Simulation summary

r2SCAN run on RbCrF6 [R-3] finished: volume of the unit cell (hexagonal axes) = 358.6 Å³, number of atoms in the cell = 24, volume per atom = 14.94 Å³